DFT results

Q: What does WC give for MoPt2-type Pt2V?
A: The calculated bandgap is 0.00 eV.

Q: What does r2SCAN give for a neutral Sc vacancy in Sc2Hf3N4 in P-3m1 (Sc-rich)?
A: The formation energy is 4.16 eV.

Task: estimate the r2SCAN result for LaPuS4Th2 in No. 10.
Answer: magnitude of the Pu spin magnetic moment with spin-orbit coupling 4.80 μ_B

Task: estimate the r²SCAN+rVV10 result for Bi2C4O6 in No. 12.
Answer: Vzz at the Bi nucleus -75.2 ×10²¹ V/m², quadrupole asymmetry parameter for bismuth 0.93, size of the Bi NMR quadrupolar coupling CQ 768 MHz, highest zero-field quadrupole resonance frequency of the Bi nuclei 119 MHz, Vzz at the C nucleus 4.11 ×10²¹ V/m² and quadrupole asymmetry parameter for carbon 0.23

Q: What does r²SCAN+D3(BJ)-ATM give for KAlSnO4 in I-4 (remark: doubtful)?
A: The hole eff. mass (directional harmonic avg.) is 4.275 m_0.

Q: What does HSE06 give for SiTa4Te4 in No. 55?
A: The calculated bandgap is 0.00 eV.

Q: What does HSE06 with spin–orbit coupling give for MgO6Pt3 in No. 65?
A: The σ/τ (undoped, 600 K) is 0.00024 ×10¹⁸ per Ω m s and the σ/τ (undoped, 900 K) is 0.020 ×10¹⁸ per Ω m s.

Task: estimate the r²SCAN+rVV10 result for Cs2Se4Te in No. 12.
Answer: elastic tensor component C46 -3.8 GPa

Q: What does HSE06 give for CsB5O8 in P21/c?
A: The calculated bandgap is 7.81 eV.

Q: What does r²SCAN+rVV10 give for CuGaGeTe4 in No. 82 (at 300 K)?
A: The median heat-carrier MFP is 71 nm, the v_median of heat-carrying phonons is 1.7 km/s and the thermal-conductivity-weighted median phonon lifetime is 38 ps.

Task: estimate the HSE06 result for O2Si in No. 180.
Answer: ε_inf 2.24, refractive index 1.50, n_max − n_min 0.006, below-gap reflectance 0.039 and high-frequency polarizability α∞ 2.85 Å³ per formula unit
In experiments on it, the refractive index is 1.54 (high (β) quartz, at 589 nm, mean index, high-temperature form) and the size of the birefringence is 0.007 (high quartz, at 589 nm). In experiments on O2Si (phase not stated), the electronic permittivity is 2.37.

Q: What does r2SCAN give for FePd8Au2 in C2/m?
A: The elastic tensor component C46 is -2.2 GPa.

Q: What does r2SCAN give for La2SiO4(CO3) in P-1?
A: The pressure derivative of the highest mode frequency is 6.6 cm-1/GPa, the Grueneisen coefficient of the highest-lying vibrational mode is 0.50, the lowest Grüneisen parameter among modes from 50 cm-1 upward is -1.1 and the bulk modulus B is 110 GPa.

Q: What does r²SCAN with spin–orbit coupling give for Al4Fe3 in No. 139?
A: The spin magnetization is 0.54 T.

Task: estimate the PBEsol result for PbCl2-type ThS2 in Pnma.
Answer: formation energy -2.06 eV/atom
When it is measured, the formation enthalpy is -149.3 kcal/mol (298 K, emf).

Q: What does r2SCAN give for CuNiRuSi in No. 216?
A: The free-carrier plasma energy without interband screening is 5.09 eV, the lowest-energy plasmon is 20.57 eV, the LSPR quality factor −ε′/ε″ (λ = 633 nm) is 0.26, the total solar absorptance of an opaque surface is 42 %, the luminous transmittance T_lum for a 10 nm thin film is 30 % and the mean ε2 over 800–2500 nm (interband only, no Drude term) is 31.

Q: What does r²SCAN+U give for CsF22Fe3Ti3 in No. 1 (remark: the magnetic order is undecided)?
A: The magnetic moment per atom is 0.17 Bohr magnetons per atom.

Q: What does rVV10 give for PtSe2Te2Zr in No. 156 (remark: without LO-TO splitting)?
A: The highest Γ-point phonon frequency is 223 cm-1.

Q: What does r2SCAN give for a (100)-oriented AlNi2Sc surface in No. 225 (terminated by 2 Ni, with ScAl beneath and, on the other side, ScAl-terminated, with 2 Ni beneath)?
A: The surface energy averaged over both terminations is 2.13 J/m^2 and the average isotropic surface stress (positive = tensile) is 2.4 N/m.

Task: estimate the HSE06 with spin–orbit coupling result for hole carriers in C2N2S2Sr in No. 15.
Answer: (S²σ/τ)_max at T = 300 K 13 ×10¹⁰ W/(m K² s), (S²σ/τ)_max at T = 600 K 21 ×10¹⁰ W/(m K² s) and (S²σ/τ)_max at T = 900 K 24 ×10¹⁰ W/(m K² s)

Task: estimate the DD-RSH-CAM result for a tin-on-bismuth substitution (Sn(Bi)) in BBaBiS4 in No. 12.
Answer: transition level (+/-) above Ev 1.56 eV and transition level (+/-) below Ec 1.70 eV

Q: What does HSE06 give for AlCu2GaSSe3 in No. 1?
A: The average volume per atom is 21.2 Å³/atom.

Q: What does r²SCAN+rVV10 give for Cs2Cu2HfTe4 in No. 21?
A: The average volume per atom is 32.9 Å³/atom.

Q: What does r2SCAN give for Y2AsP in R-3m?
A: The quadrupole asymmetry parameter for phosphorus is 0.00.